Formula; Symmetry; Method; Remark; Result
SnHg2S; P2_1/m, monoclinic; r²SCAN+rVV10; -; unit-cell volume (8 atoms) 203.8 Å³
Fe5S4; I4/m, tetragonal; r²SCAN; -; unit-cell volume (18 atoms) 271.5 Å³
Cd2Na2S3; R-3m, rhombohedral; HSE06+D3; -; "unit-cell volume (hexagonal axes) 414.3 Å³; number of atoms in the cell 21"
Ga4AlN4P; Cm, monoclinic; HSE06; -; "unit-cell volume (Z = 2) 252.3 Å³; volume per atom 12.62 Å³"
PdS6Br2; P2_1/c, monoclinic; vdW-DF-cx; -; "unit-cell volume 521.3 Å³; number of atoms in the cell 18"
Mo3Ti; P4/mmm, tetragonal; revTPSS; -; unit-cell volume (Z = 1) 61.68 Å³
TiHf3O8; P-4m2, tetragonal; SevenNet-0 (machine-learned potential); -; "unit-cell volume 131.7 Å³; number of atoms in the cell 12; volume per atom 10.98 Å³"
InCoPtSc; F-43m, cubic; LDA; -; "unit-cell volume 248.4 Å³; number of atoms in the cell 16"
OsScLa; P4/nmm, tetragonal; MS-B86bl; -; "unit-cell volume 140.5 Å³; number of atoms in the cell 6; volume per atom 23.42 Å³"
HgBaSe2; Pmc2_1, orthorhombic; rVV10; -; unit-cell volume (16 atoms) 515.7 Å³
GaSb; P4_2/mnm, tetragonal; CHGNet 0.3.0 (machine-learned potential); doubtful: it relaxed to a cell whose proportions differ from the given one's by over 8%; "unit-cell volume 246.8 Å³; number of formula units Z 4"
Al3Ni2Lu; P6/mmm, hexagonal; r²SCAN; -; unit-cell volume (18 atoms) 274.1 Å³
ZnCs4Se4; P2_12_12, orthorhombic; r²SCAN+rVV10; -; unit-cell volume (18 atoms) 747.4 Å³
AuAgPd4Cr2; I4/mmm, tetragonal; HSE06; -; "unit-cell volume 251.4 Å³; number of formula units Z 2; volume per atom 15.71 Å³"
ilmenite-type SnZnO3; R-3, rhombohedral; SevenNet-0 (machine-learned potential); -; "unit-cell volume (hexagonal axes, 30 atoms) 357.5 Å³; volume per atom 11.92 Å³"
Zr8S; P63/mcm; r²SCAN; -; unit-cell volume (Z = 2) 405.4 Å³
Ti2Pd2Sn; R-3m; r²SCAN+D3(BJ)-ATM; -; "unit-cell volume (hexagonal axes) 247.0 Å³; number of atoms in the cell 15"
C12H8AgN5O3; C2, monoclinic; rVV10; -; "unit-cell volume 627.0 Å³; number of formula units Z 2"
PtMg5; Pmma, orthorhombic; r²SCAN; -; unit-cell volume (12 atoms) 257.2 Å³
MoLi3S3F3; R3, rhombohedral; HSE06; -; unit-cell volume (hexagonal axes, 30 atoms) 462.1 Å³
Na3BSe2S; Cc, monoclinic; PBEsol; -; "unit-cell volume 626.8 Å³; number of formula units Z 4; volume per atom 22.38 Å³"
Gd2S3-type Sc2O3; -; PBEsol; -; unit-cell volume (20 atoms) 203.8 Å³
Al4Sr; I4/mmm, tetragonal; r²SCAN; -; "unit-cell volume 222.4 Å³; number of atoms in the cell 10; volume per atom 22.24 Å³"
HfS3; P2_1/m, monoclinic; PET-OMAD-S+D3(BJ) (machine-learned potential); -; "unit-cell volume 150.3 Å³; number of formula units Z 2"
PtRuFeTa; Pmmm, orthorhombic; r²SCAN; -; unit-cell volume (4 atoms) 58.12 Å³
orthorhombic NiSi; Pnma, orthorhombic; PET-MAD-S 1.6 (machine-learned potential); -; "unit-cell volume 95.49 Å³; number of formula units Z 4; volume per atom 11.94 Å³"
BiMgCa2As; Cmc2_1, orthorhombic; r²SCAN; -; unit-cell volume (Z = 4) 557.0 Å³
FeTa3; Pm-3n, cubic; HISS; -; "unit-cell volume (8 atoms) 126.6 Å³; volume per atom 15.82 Å³"
HgICl; Cmcm; r²SCAN+D4; -; "unit-cell volume 426.5 Å³; number of formula units Z 4"
TlCeZnSe3; Cmcm; r²SCAN+rVV10; -; "unit-cell volume (Z = 4) 677.0 Å³; volume per atom 28.21 Å³"
V2ZnO6; C2/m, monoclinic; PBE; doubtful: this method may have relaxed the cell to another structure than the given one; "unit-cell volume 242.4 Å³; number of formula units Z 2; volume per atom 13.47 Å³"
Pb2Ti2C; R-3m, rhombohedral; r²SCAN; -; unit-cell volume (hexagonal axes, Z = 3) 292.5 Å³